{"formula": "CaAuZn2", "sg": "Cmcm, no. 63", "xc": "r2SCAN meta-GGA", "unit cell volume (Z = 4) [Å³]": 310.2}
{"formula": "Y2ZnSi2", "sg": "Immm, no. 71", "xc": "PET-MAD-S 1.6 (machine-learned potential)", "unit cell volume (10 atoms) [Å³]": 202.3}
{"formula": "AsPS3", "sg": "P2_1/c, no. 14", "xc": "PET-OMat-S+D3(BJ) (machine-learned potential)", "unit cell volume [Å³]": 436.9, "number of formula units Z": 4}
{"formula": "RbI2Cl", "sg": "P4/mmm, no. 123", "xc": "rev-vdW-DF2", "unit cell volume [Å³]": 184.2, "number of formula units Z": 1}
{"formula": "In4Ga3Sb7", "sg": "R3m, no. 160", "xc": "PET-OMat-S (machine-learned potential)", "unit cell volume (hexagonal axes) [Å³]": 1418, "number of formula units Z": 3}
{"formula": "LiNi3O4", "sg": "C2/m, no. 12", "xc": "r2SCAN+U", "unit cell volume [Å³]": 282.2, "number of formula units Z": 4}
{"formula": "Rb2TlSbCl6", "sg": "Fm-3m, no. 225", "xc": "PET-OMat-S (machine-learned potential)", "unit cell volume [Å³]": 1482, "number of formula units Z": 4}
{"formula": "Ba2GdInTe5", "sg": "Cmc2_1, no. 36", "xc": "BEEF-vdW", "unit cell volume (36 atoms) [Å³]": 1388}
{"formula": "Ir2HfAl", "sg": "I4/mmm, no. 139", "xc": "r2SCAN meta-GGA", "unit cell volume (Z = 2) [Å³]": 124.4}
{"formula": "MgMn2O3", "sg": "Immm, no. 71", "xc": "r2SCAN+rVV10", "remark": "not the ground state", "unit cell volume [Å³]": 124.5, "number of formula units Z": 2}
{"formula": "PtSnO2", "sg": "R-3m, no. 166", "xc": "DFT (PBEsol)", "unit cell volume (hexagonal axes) [Å³]": 174.1, "number of atoms in the cell": 12}
{"formula": "CuSn", "sg": "P2_1/m, no. 11", "xc": "DFT (PBEsol)", "unit cell volume [Å³]": 71.11, "number of atoms in the cell": 4, "volume per atom [Å³]": 17.78}
{"formula": "Ruddlesden-Popper Rb3Cd2Cl7", "xc": "r2SCAN+D4", "unit cell volume [Å³]": 714.0, "number of atoms in the cell": 24, "volume per atom [Å³]": 29.75}
{"formula": "LiMnAs", "sg": "Pnma, no. 62", "xc": "r2SCAN+rVV10", "unit cell volume [Å³]": 203.0, "number of atoms in the cell": 12}
{"formula": "Zn3CdO8", "sg": "R-3, no. 148", "xc": "DFT (PBEsol)", "unit cell volume (hexagonal axes) [Å³]": 371.1, "number of formula units Z": 3}
{"formula": "Ca2Os2Si2C", "sg": "C2/m", "xc": "r2SCAN meta-GGA", "unit cell volume [Å³]": 243.6, "number of atoms in the cell": 14}